## Sr2NH (R-3m)
vdW-DF-cx results
volume of the conventional unit cell (hexagonal axes, Z = 3): 233.2 Å³

## intermetallic BaSn2 (P6_3/mmc)
r2SCAN results
unit cell volume (6 atoms): 216.9 Å³

## Sn4STe3 (C2/m)
PBEsol results
unit cell volume (16 atoms): 464.5 Å³

## La2Cr2GeO9 (C2/m)
PBE+U results
volume of the conventional unit cell: 712.9 Å³
number of formula units Z: 4
volume per atom: 12.73 Å³

## gallium aluminum oxide (GaAlO3) (Cc)
PBEsol results
unit cell volume (Z = 4): 277.1 Å³
volume per atom: 13.85 Å³

## cubic perovskite CsCaBr3 (Pm-3m)
r2SCAN results
unit-cell volume: 186.4 Å³
number of atoms in the cell: 5

## scandium germanide (Sc5Ge3) (P6_3/mcm)
vdW-DF3-opt2 results
volume of the conventional unit cell (Z = 2): 316.0 Å³

## intermetallic MnFeGa (P6_3/mmc)
MACE-MPA-0 (machine-learned potential) results
conventional cell volume: 76.59 Å³
number of atoms in the cell: 6
volume per atom: 12.77 Å³